Within HSE06+D3, C7H3F2N (P21/m) is found to have a cell volume (Z = 2) of 304.2 Å³.
BiSb3Te6 (R-3m) was studied in r2SCAN+rVV10, where its cell volume (hexagonal axes, 60 atoms) equals 2006 Å³.
ZrGeSi2O8 (P3) was studied in rigid-ion Morse (force field), where its cell volume (Z = 1) equals 243.9 Å³.
NbWS3Se (P3m1) was studied in GFN1-xTB (tight binding), where its cell volume equals 102.1 Å³, its number of formula units Z equals 1 and its volume per atom equals 17.02 Å³.
Within DFT (PBEsol), Ba2Sn (Pnma) is found to have a cell volume (Z = 4) of 503.4 Å³.
W3Se4 (P63/m) was studied in DFT (PBEsol), where its cell volume equals 276.3 Å³ and its number of atoms in the cell equals 14.
Fe5Pd6Pt7 (Pmm2) was studied in DFT (r2SCAN), where its cell volume (Z = 1) equals 259.7 Å³.
Within PET-MAD-S 1.6 (machine-learned potential), Ag2Cu2AlInGa2Se4Te4 (C2) is found to have a cell volume of 857.8 Å³, a number of formula units Z of 2 and a volume per atom of 26.81 Å³.